Calculated properties

compound	symmetry	functional	remark	result
VZr2Pt2S10	P-3m1	SCAN+rVV10	another spin order may be lower	total magnetic moment 1.03 μB/formula unit
LiTlSb2	Pmmm	r2SCAN+rVV10	-	total spin moment 0.00 μB/formula unit
DyZr2	Cmcm	r²SCAN	4f moments left out	total magnetic moment 0.00 μB/formula unit
Na2YF5	Cmcm	r²SCAN	-	magnetic moment per formula unit 0.00 μB
olivine MnPO4	-	r2SCAN+U	-	net magnetic moment 0.00 μB per formula unit
Tl2Nb3S6	R32	r²SCAN	-	net moment per formula unit 0.00 μB
Ni6AlSi	P4/mmm	GGA-PBE	-	total magnetic moment per formula unit 0.82 μB
RbBr3	I4/mcm	r²SCAN	-	magnetic moment 0.00 μB per formula unit
La4Bi2S9	Pnma	r2SCAN+rVV10	-	net moment 0.00 μB/formula unit
Dy2Tl	P63/mmc	GGA-PBE	4f moments left out	total magnetic moment 0.49 μB per formula unit
Cu2HfGa	P63/mmc	r²SCAN	-	net magnetic moment 0.00 μB per formula unit
BaMoV2O8	P-3m1	LDA+U	another spin order may be lower	total spin moment 1.95 μB/formula unit
Na2Li2NpO5	Cm	PBEsol+U	another spin order may be lower	magnetic moment 1.0 μB/formula unit
Hf6SbTe	C2	r²SCAN	-	magnetic moment 0.00 μB per formula unit
ScTi16Fe15	Fm-3m	r²SCAN	-	total spin moment per formula unit 5.00 μB
RbK3Cl5	C2/m	r2SCAN+rVV10	-	total spin moment per formula unit 0.00 μB